First-principles data

C5H5Cs [Pnma] | r2SCAN+rVV10 | isochoric heat capacity (50 K): 37 J/(mol K) | isochoric heat capacity (100 K): 59 J/(mol K) | isochoric heat capacity (200 K): 82 J/(mol K) | isochoric heat capacity (298 K): 110 J/(mol K) | isochoric heat capacity (600 K): 175 J/(mol K) | isochoric heat capacity (1000 K): 216 J/(mol K)
BaCuAsS$_4$ [I$\bar{4}$, #82] | r2SCAN+rVV10 | isochoric heat capacity (50 K): 59.5 J/(mol K) | isochoric heat capacity (100 K): 103.6 J/(mol K) | isochoric heat capacity (200 K): 144.9 J/(mol K) | isochoric heat capacity (298 K): 159.6 J/(mol K) | isochoric heat capacity (600 K): 170.8 J/(mol K) | isochoric heat capacity (1000 K): 172.9 J/(mol K)
Mg(ClO$_4$)$_2$ [P2$_1$/c, #14] | r2SCAN | isochoric heat capacity (50 K): 41 J/(mol K) | isochoric heat capacity (100 K): 84 J/(mol K) | isochoric heat capacity (200 K): 136 J/(mol K) | isochoric heat capacity (298 K): 173 J/(mol K) | isochoric heat capacity (600 K): 232 J/(mol K) | isochoric heat capacity (1000 K): 256 J/(mol K)
NaCuMnSe$_2$ [P3m1, #156] | r2SCAN | isochoric heat capacity (50 K): 49.0 J/(mol K) | isochoric heat capacity (100 K): 90.5 J/(mol K) | isochoric heat capacity (200 K): 114.0 J/(mol K) | isochoric heat capacity (298 K): 119.5 J/(mol K) | isochoric heat capacity (600 K): 123.5 J/(mol K) | isochoric heat capacity (1000 K): 124.5 J/(mol K)
AgGaO2 [Pna21] | r2SCAN | isochoric heat capacity (50 K): 26.0 J/(mol K) | isochoric heat capacity (100 K): 45.2 J/(mol K) | isochoric heat capacity (200 K): 68.4 J/(mol K) | isochoric heat capacity (298 K): 80.4 J/(mol K) | isochoric heat capacity (600 K): 93.6 J/(mol K) | isochoric heat capacity (1000 K): 97.2 J/(mol K)
marcasite-type RuP$_2$ [Pnnm, #58] | r2SCAN | isochoric heat capacity (50 K): 4.5 J/(mol K) | isochoric heat capacity (100 K): 22.2 J/(mol K) | isochoric heat capacity (200 K): 50.1 J/(mol K) | isochoric heat capacity (298 K): 61.8 J/(mol K) | isochoric heat capacity (600 K): 71.1 J/(mol K) | isochoric heat capacity (1000 K): 73.5 J/(mol K)
Cu$_2$ZnSiSe$_3$S [Cm, #8] | r2SCAN | isochoric heat capacity (50 K): 59.2 J/(mol K) | isochoric heat capacity (100 K): 118.4 J/(mol K) | isochoric heat capacity (200 K): 167.2 J/(mol K) | isochoric heat capacity (298 K): 183.2 J/(mol K) | isochoric heat capacity (600 K): 195.2 J/(mol K) | isochoric heat capacity (1000 K): 197.6 J/(mol K)
CaMgAg [Pnma, #62] | r2SCAN | isochoric heat capacity (50 K): 28.5 J/(mol K) | isochoric heat capacity (100 K): 54.0 J/(mol K) | isochoric heat capacity (200 K): 68.4 J/(mol K) | isochoric heat capacity (298 K): 71.7 J/(mol K) | isochoric heat capacity (600 K): 74.1 J/(mol K) | isochoric heat capacity (1000 K): 74.7 J/(mol K)
ZnIr$_2$Te$_4$ [Fd$\bar{3}$m, #227] | r2SCAN+rVV10 | isochoric heat capacity (50 K): 56.7 J/(mol K) | isochoric heat capacity (100 K): 121.8 J/(mol K) | isochoric heat capacity (200 K): 158.2 J/(mol K) | isochoric heat capacity (298 K): 167.3 J/(mol K) | isochoric heat capacity (600 K): 172.9 J/(mol K) | isochoric heat capacity (1000 K): 173.6 J/(mol K)
LiB$_{13}$C$_2$ [Imma, #74] | r2SCAN | isochoric heat capacity (50 K): 5 J/(mol K) | isochoric heat capacity (100 K): 26 J/(mol K) | isochoric heat capacity (200 K): 99 J/(mol K) | isochoric heat capacity (298 K): 179 J/(mol K) | isochoric heat capacity (600 K): 310 J/(mol K) | isochoric heat capacity (1000 K): 363 J/(mol K)
AlAs | r2SCAN | isochoric heat capacity (50 K): 9.8 J/(mol K) | isochoric heat capacity (100 K): 22.8 J/(mol K) | isochoric heat capacity (200 K): 38.2 J/(mol K) | isochoric heat capacity (298 K): 43.8 J/(mol K) | isochoric heat capacity (600 K): 48.2 J/(mol K) | isochoric heat capacity (1000 K): 49.2 J/(mol K) [expt.: heat capacity 45.8 J/(mol K) (cubic, 300 K)]
SrGa$_4$O$_7$ [C2/c, #15] | r2SCAN | isochoric heat capacity (50 K): 42 J/(mol K) | isochoric heat capacity (100 K): 104 J/(mol K) | isochoric heat capacity (200 K): 181 J/(mol K) | isochoric heat capacity (298 K): 226 J/(mol K) | isochoric heat capacity (600 K): 275 J/(mol K) | isochoric heat capacity (1000 K): 290 J/(mol K)
IrSn$_2$ [Fm$\bar{3}$m, #225] | r2SCAN | isochoric heat capacity (50 K): 31.8 J/(mol K) | isochoric heat capacity (100 K): 57.6 J/(mol K) | isochoric heat capacity (200 K): 69.9 J/(mol K) | isochoric heat capacity (298 K): 72.6 J/(mol K) | isochoric heat capacity (600 K): 74.4 J/(mol K) | isochoric heat capacity (1000 K): 74.7 J/(mol K)
NiAs-type CrSe [P6$_3$/mmc, #194] | r2SCAN | isochoric heat capacity (50 K): 16.6 J/(mol K) | isochoric heat capacity (100 K): 35.2 J/(mol K) | isochoric heat capacity (200 K): 45.4 J/(mol K) | isochoric heat capacity (298 K): 47.8 J/(mol K) | isochoric heat capacity (600 K): 49.4 J/(mol K) | isochoric heat capacity (1000 K): 49.6 J/(mol K)
YInTeO$_6$ [P$\bar{3}$1c, #163] | r2SCAN | isochoric heat capacity (50 K): 25.2 J/(mol K) | isochoric heat capacity (100 K): 66.6 J/(mol K) | isochoric heat capacity (200 K): 131.4 J/(mol K) | isochoric heat capacity (298 K): 168.3 J/(mol K) | isochoric heat capacity (600 K): 207.0 J/(mol K) | isochoric heat capacity (1000 K): 217.8 J/(mol K)
Rb$_6$CaI$_8$ [R$\bar{3}$, #148] | r2SCAN+rVV10 | isochoric heat capacity (50 K): 272 J/(mol K) | isochoric heat capacity (100 K): 340 J/(mol K) | isochoric heat capacity (200 K): 364 J/(mol K) | isochoric heat capacity (298 K): 370 J/(mol K) | isochoric heat capacity (600 K): 374 J/(mol K) | isochoric heat capacity (1000 K): 374 J/(mol K)